Calculated properties

TiCrAs2 [P-3m1] | r²SCAN | calculated band gap 0.00 eV